DFT results

According to r²SCAN, MnSiB (space group P21/m, #11) has a density of 5.29 g/cm3, an energy relative to competing phases of 93 meV atom⁻¹, an E_coh of 4.92 eV per atom and a density of states at the Fermi level of 0.10 per eV per atom.
At the r2SCAN+D3(BJ) level, C2H4N2S2 (space group P21/c) shows a density of 1.653 g/cm3, an average nearest-neighbor distance of 1.178 Å, a lattice constant a of 3.897 Å, a length of lattice vector b of 7.774 Å, a cell length c of 8.303 Å and a β (conventional cell) of 106.3 deg.
In experiments on Sr3(PO4)2 (R-3m), the density is 4.53 g/cm³ (trigonal). At the r²SCAN level, palmierite-type strontium orthophosphate shows a density of 4.52 g/cm3, an energy relative to competing phases of -48 meV atom⁻¹ and an E_coh of 5.84 eV per atom.
According to r2SCAN+rVV10, amorphous La2O3 (remark: a learned potential made the glass) has a density of 6.20 g/cm3.
According to r2SCAN+rVV10, BaCu2Te2 (space group Pnma, #62) has a density of 6.78 g/cm3, an energy relative to competing phases of 18 meV atom⁻¹ and an E_coh of 3.95 eV per atom.
According to r²SCAN, Sc16Cu32Ga15Ge (space group Im-3m) has a density of 6.98 g/cm3, an energy relative to competing phases of 30 meV atom⁻¹, an E_coh of 4.08 eV per atom and a density of states at the Fermi level of 0.36 per eV per atom.
At the r²SCAN level, BiAu8O4(AsO4)7 (space group C2, #5) shows a density of 6.17 g/cm3, an energy relative to competing phases of 52 meV atom⁻¹ and an E_coh of 3.63 eV per atom.
According to r²SCAN, Fr2Cs3RbH6 (space group Cm) has a density of 4.027 g/cm3, an average nearest-neighbor distance of 3.136 Å, a lattice constant a of 23.35 Å, a length of lattice vector b of 4.495 Å, a cell length c of 7.802 Å and a β (conventional cell) of 109.4 deg.
According to r²SCAN, KNaTiF6 (space group P21/c) has a density of 2.75 g/cm3, an energy relative to competing phases of 11 meV atom⁻¹ and an E_coh of 4.81 eV per atom.
According to r2SCAN+rVV10, amorphous arsenic-antimony-selenium (6 at.% As, 30 at.% Sb and 64 at.% Se) has a density of 5.054 g/cm3, a modulus of elasticity of 18.528 GPa, a bond length (mean) of 2.597 Å and an energy of formation from the elements of -0.135 eV per atom.
At the r2SCAN+rVV10 level, Hg3HfS2Cl6 (space group P21/c, #14) shows a density of 5.68 g/cm3, an energy relative to competing phases of -36 meV atom⁻¹ and an E_coh of 3.18 eV per atom.
At the r²SCAN level, Mg3TiN3 (space group P63/mmc, #194) shows a density of 3.35 g/cm3, an energy relative to competing phases of 249 meV atom⁻¹, an E_coh of 4.43 eV per atom and a density of states at the Fermi level of 0.16 per eV per atom.
According to r2SCAN+rVV10, MgHgS2 (space group P-4m2, #115) has a density of 5.02 g/cm3, an energy relative to competing phases of 56 meV atom⁻¹ and an E_coh of 3.08 eV per atom.
According to r²SCAN, ZrMnSi2 (space group Immm) has a density of 5.67 g/cm3, an energy relative to competing phases of 8 meV atom⁻¹, an E_coh of 5.21 eV per atom and a density of states at the Fermi level of 0.36 per eV per atom.
At the a learned potential level, a-Si-Ta-O (cation ratio Si:Ta = 57:43) shows a density of 4.187 g/cm3, an atomic number density ρ_0 of 62.692 atoms/nm³ and a mean cation co-ordination number of 4.534.
In the lab, NdSI (rhombohedral, R-3m) shows a density of 5.01 g/cm³ (X-ray density). At the r2SCAN+rVV10 level, NdSI (space group Pca21) shows a density of 5.52 g/cm3 and an energy relative to competing phases of 7 meV atom⁻¹.
According to r²SCAN, Sr4Nb4O11N (space group P4/m, #83) (no spin) has a density of 5.79 g/cm3, an E_coh of 6.42 eV per atom and a density of states at the Fermi level of 0.234 per eV per atom.
At the r²SCAN level, Ta2MoC2 (space group Immm, #71) shows a density of 12.95 g/cm3, an energy relative to competing phases of 77 meV atom⁻¹, an E_coh of 7.84 eV per atom and a density of states at the Fermi level of 0.33 per eV per atom.
According to r²SCAN, Ta9W (space group Cmmm, #65) has a density of 16.90 g/cm3, an energy relative to competing phases of 22 meV atom⁻¹, an E_coh of 7.97 eV per atom and a density of states at the Fermi level of 1.12 per eV per atom.
According to r²SCAN, La2HfO5 (space group Cmc21) has a density of 7.81 g/cm3, an energy relative to competing phases of 99 meV atom⁻¹ and an E_coh of 7.25 eV per atom.
At the r²SCAN level, MgSiTeO6 (space group P42nm, #102) shows a density of 5.27 g/cm3, an energy relative to competing phases of 92 meV atom⁻¹ and an E_coh of 4.95 eV per atom.
At the r2SCAN+rVV10 level, Tl2CuFeGa2Te6 (space group P-4m2) shows a density of 6.69 g/cm3, an energy relative to competing phases of 66 meV atom⁻¹ and an E_coh of 3.18 eV per atom.
According to r²SCAN, Nd2PtAl3 (space group R-3m, #166) has a density of 7.66 g/cm3, an energy relative to competing phases of 48 meV atom⁻¹ and a density of states at the Fermi level of 0.47 per eV per atom.
According to r²SCAN, Yb2ScTaO6 (space group P21/c) has a density of 9.11 g/cm3, an energy relative to competing phases of 13 meV atom⁻¹ and an E_coh of 6.79 eV per atom.